Within LDA, Pd2Si [Fm-3m] is found to have a volume of the conventional unit cell (12 atoms) of 176.6 Å³.

Within MACE-MPA-0 (machine-learned potential), monoclinic Al₈As₄In₂P₅Sb [Cm] is found to have a unit-cell volume (40 atoms) of 939.3 Å³ and a volume per atom of 23.48 Å³.

LiAlSi [P4/nmm] was studied in PBEsol, where its volume of the unit cell (Z = 2) equals 104.6 Å³.

Within r2SCAN, tetragonal BN₄Zr₅ [I4/m] is found to have a unit-cell volume of 251.0 Å³, a number of formula units Z of 2 and a volume per atom of 12.55 Å³.

Within r2SCAN+D3(BJ), YHAt2 [P63/mmc] is found to have a cell volume (Z = 2) of 227.8 Å³.

tetragonal Cu₂MgS₄Si [I4̄2m] was studied in mBEEF, where its cell volume V equals 299.0 Å³ and its number of formula units Z equals 2.

tetragonal Fe₂PdRh [P4/mmm] was studied in MACE-MPA-0 (machine-learned potential) (remark: not the ground state), where its volume of the conventional unit cell equals 55.26 Å³ and its number of formula units Z equals 1.

hexagonal Fe₃Mn [P6̄m2] was studied in MEAM (force field), where its unit cell volume (4 atoms) equals 47.59 Å³.

Within HSE06, hematite (diiron trioxide) is found to have a unit-cell volume (hexagonal axes, 30 atoms) of 300.9 Å³ and a volume per atom of 10.03 Å³.

Within r2SCAN, orthorhombic B₄CaSe₇ [Pmn2₁] is found to have a unit cell volume of 461.8 Å³ and a number of formula units Z of 2.

Within PET-OMAD-S (machine-learned potential), trigonal CaCd₂Sb₂ [P3̄m1] is found to have a volume of the conventional unit cell (Z = 1) of 139.1 Å³.

Within HISS, monoclinic AsBi₃Sn₂Zn₂ [C2] is found to have a volume of the conventional unit cell (16 atoms) of 504.6 Å³.

orthorhombic BaHN [Pnma] was studied in r2SCAN+D3(BJ), where its conventional cell volume equals 206.4 Å³ and its number of atoms in the cell equals 12.

tetragonal BaO₆SnSrTi [I4̄] was studied in PBEsol, where its volume of the unit cell (20 atoms) equals 259.8 Å³ and its volume per atom equals 12.99 Å³.

Within SevenNet-l3i5 (machine-learned potential), Ga2SbP [I-42d] is found to have a unit cell volume of 398.1 Å³ and a number of atoms in the cell of 16.

CdSnF6 [P42/n] was studied in r2SCAN+rVV10, where its cell volume (32 atoms) equals 494.7 Å³.

Within r2SCAN, monoclinic CN₂Ti₆ [C2/m] is found to have a unit cell volume of 227.3 Å³ and a number of atoms in the cell of 18.

tetragonal NbO₆Pb₂Zr [I4mm] was studied in PBE, where its unit-cell volume (Z = 2) equals 286.2 Å³.

α-zirconium chloronitride [Pmmn] was studied in HSE06+D3, where its unit cell volume equals 113.6 Å³ and its number of formula units Z equals 2.

Within SCAN, ceria (ceric oxide) [Fm3̄m] is found to have a cell volume (12 atoms) of 160.4 Å³.

rhombohedral InSbSe₂ [R3̄m] was studied in MACE-MPA-0 (machine-learned potential), where its unit-cell volume (hexagonal axes, Z = 3) equals 341.5 Å³.

Within PET-OMat-S (machine-learned potential), Nb4TiC5 [R-3m] is found to have a unit-cell volume (hexagonal axes) of 335.8 Å³ and a number of formula units Z of 3.

Within r2SCAN, rhombohedral BeCd₆CoCr₁₆S₃₂ [R3m] is found to have a unit cell volume (hexagonal axes) of 3155 Å³ and a number of atoms in the cell of 168.

RhO2 [P42/mnm] was studied in PBE, where its conventional cell volume equals 64.11 Å³ and its number of formula units Z equals 2.

Within PBEsol, tetragonal Cu₂RuZr [P4/mmm] is found to have a conventional cell volume of 56.44 Å³, a number of atoms in the cell of 4 and a volume per atom of 14.11 Å³.

monoclinic CuO₂Sn [Cm] was studied in rVV10, where its unit cell volume equals 246.6 Å³ and its number of atoms in the cell equals 16.

Ga2SbOCl7 [P21/m] was studied in r2SCAN+rVV10, where its unit cell volume equals 582.1 Å³ and its number of atoms in the cell equals 22.

Within r2SCAN, monoclinic Ge₂LaZn₂ [C2/m] is found to have a unit cell volume (Z = 2) of 198.6 Å³ and a volume per atom of 19.86 Å³.

cubic Au₄Pt [Im3̄m] was studied in SevenNet-0 (machine-learned potential), where its conventional cell volume (10 atoms) equals 231.9 Å³ and its volume per atom equals 23.19 Å³.

tetragonal Au₂CoRu [I4̄m2] was studied in r2SCAN, where its cell volume equals 122.5 Å³, its number of atoms in the cell equals 8 and its volume per atom equals 15.32 Å³.

Within r2SCAN, monoclinic zirconium(IV) oxide [C2/m] is found to have a cell volume of 268.2 Å³ and a number of formula units Z of 6.

Within r2SCAN, InGeO3 [P-31m] is found to have a unit cell volume of 146.3 Å³, a number of formula units Z of 2 and a volume per atom of 14.63 Å³.